First-principles data

formula & symmetry & functional & result \\
\hline
triclinic V5O12 & P-1 & r2SCAN & volume of the conventional unit cell (34 atoms) 511.4 Å³; volume per atom 15.04 Å³ \\
monoclinic In2Sr2Ge3 & C2/m & r2SCAN & unit cell volume (28 atoms) 772.8 Å³; volume per atom 27.60 Å³ \\
hexagonal Al3Ir & P63/mmc & r2SCAN+SOC & volume of the unit cell (Z = 2) 122.2 Å³ \\
SnHf2SiO8 & Pmmm & r2SCAN & cell volume 135.2 Å³; number of formula units Z 1 \\
rhombohedral ZnScInO4 & R3m & MACE-MPA-0+D3(BJ) (machine-learned potential) & unit-cell volume (hexagonal axes, 21 atoms) 269.5 Å³ \\
Pd2Au7 & P-31m & HSE06 & unit cell volume 152.4 Å³; number of atoms in the cell 9 \\
Hf2ZrSiO8 & P-42m & PET-OMat-S (machine-learned potential) & conventional cell volume 127.5 Å³; number of atoms in the cell 12 \\
hexagonal Sn2Ni6GeSi & P-6m2 & r2SCAN & volume of the unit cell 135.8 Å³; number of formula units Z 1 \\
rhombohedral TlSbF6 & R-3m & r2SCAN+rVV10 & volume of the conventional unit cell (hexagonal axes) 384.5 Å³; number of atoms in the cell 24 \\
hexagonal AlHf & P-6m2 & vdW-DF-cx & unit-cell volume (Z = 1) 38.54 Å³ \\
orthorhombic CoTaTi & Fddd & r2SCAN & conventional cell volume (48 atoms) 719.0 Å³; volume per atom 14.98 Å³ \\
tetragonal In2RhAu & P4/mmm & PBEsol & unit cell volume (4 atoms) 70.75 Å³ \\
cubic Co7Zr4Ge6 & Im-3m & r2SCAN & cell volume (Z = 2) 484.2 Å³; volume per atom 14.24 Å³ \\
orthorhombic Pt3RhGe2 & Pmc21 & r2SCAN & conventional cell volume 181.2 Å³; number of atoms in the cell 12; volume per atom 15.10 Å³ \\
monoclinic ordered AgSnSi0.5Ge1.5Te4 & C2/m & SevenNet-l3i5 (machine-learned potential) & unit cell volume 885.2 Å³; number of atoms in the cell 32 \\
orthorhombic AlGaNi2CoFeZr2 & Pmm2 & SevenNet-0 (machine-learned potential) & unit cell volume 113.0 Å³; number of atoms in the cell 8 \\